compound & symmetry & theory & result \\
\hline
Zr$_2$RhAu & P4/mmm, no. 123 & PBEsol+DMFT & linear specific heat coefficient γ 9.244 mJ/(mol K²) \\
Hf$_3$Ti$_2$In$_4$ & C2/m, no. 12 & r2SCAN & E above hull 37 meV/atom; cohesive energy 4.44 eV/atom; total density of states (TDOS) at E$_F$ 0.50 per eV per atom; bare electronic specific heat coefficient γ 10.62 mJ/(mol K²); ρ 9.74 g/cc; ΔH$_f$ (incl. SOC) -0.219 eV/atom \\